Calculated properties

## AgH<sub>4</sub>WNO<sub>4</sub> in I-4
HSE06+D3 results
unit cell volume: 308.3 Å³
number of atoms in the cell: 22

## IrMo<sub>5</sub>V<sub>6</sub> in Immm
r²SCAN results
unit cell volume: 339.6 Å³
number of atoms in the cell: 24

## rutile-type NiF<sub>2</sub>
MACE-MPA-0 (machine-learned potential) results
unit cell volume: 68.00 Å³
number of formula units Z: 2

## beta-O in R-3m
vdW-DF-C09 results
unit cell volume (hexagonal axes): 88.98 Å³
number of atoms in the cell: 6

## HgPbCaO<sub>2</sub>Cl<sub>2</sub> in Cm
HSE results
unit cell volume: 295.7 Å³
number of atoms in the cell: 14
volume per atom: 21.12 Å³

## Nd<sub>2</sub>Te<sub>3</sub> in Pnma
revPBE results
unit cell volume (Z = 4): 676.2 Å³
volume per atom: 33.81 Å³

## Mo<sub>2</sub>Ni in Fm-3m
GGA-PBE results
unit cell volume (12 atoms): 190.1 Å³

## Ta2Ti2GeSi in P4mm
GGA-PBEsol results
unit cell volume: 93.24 Å³
number of formula units Z: 1

## In<sub>2</sub>AuPt<sub>11</sub>Sc<sub>2</sub> in I4/mmm
GGA-PBEsol results
unit cell volume: 505.7 Å³
number of atoms in the cell: 32
volume per atom: 15.80 Å³

## Ti<sub>3</sub>N<sub>2</sub>O<sub>3</sub> in Cmcm
Hartree-Fock+SOC results
unit cell volume: 366.3 Å³
number of formula units Z: 4

## Pt<sub>2</sub>RuV in P4/mmm
r²SCAN results
remark: doubtful
unit cell volume: 56.92 Å³
number of atoms in the cell: 4

## Cs<sub>2</sub>SCl<sub>2</sub>Br<sub>4</sub> in I4/mmm
SCAN results
unit cell volume: 586.4 Å³
number of formula units Z: 2

## In<sub>2</sub>Ca<sub>3</sub>P<sub>4</sub> in Pnnm
SevenNet-0 (machine-learned potential) results
unit cell volume (Z = 2): 435.3 Å³

## SnAuCu in I4/mmm
LDA results
unit cell volume: 207.6 Å³
number of formula units Z: 4
volume per atom: 17.30 Å³

## Sr2BeSb2 in Cmc21
HSE results
unit cell volume (Z = 4): 638.9 Å³

## Pr<sub>2</sub>O<sub>3</sub> in P-3m1
SevenNet-0 (machine-learned potential) results
unit cell volume: 80.71 Å³
number of formula units Z: 1